DFT results

With r2SCAN+rVV10, we obtain for Np(HF2)F4 (C2/m, monoclinic) a formation energy relative to the convex hull of 44 meV/atom, a cohesive energy (E_coh) of 4.64 eV atom⁻¹, a density of 5.53 g/cm^3 and an energy of formation including the spin-orbit interaction of -3.093 eV atom⁻¹. With r2SCAN+U, we obtain for Mg2Mn3O8 (Pmn2_1, orthorhombic) a formation energy relative to the convex hull of 0.0 meV/atom and a density of 4.29 g/cm^3. Calculations on Mn4GeS8 (F222, orthorhombic) with r²SCAN yield a formation energy relative to the convex hull of 67 meV/atom, a cohesive energy (E_coh) of 3.84 eV atom⁻¹ and a density of 3.47 g/cm^3. Calculations on Tl2ErBr5 (C2/c, monoclinic) with r2SCAN+rVV10 (remark: 4f levels left out) yield a formation energy relative to the convex hull of 9 meV/atom, a density of 6.13 g/cm^3 and an energy of formation including the spin-orbit interaction of -1.498 eV atom⁻¹.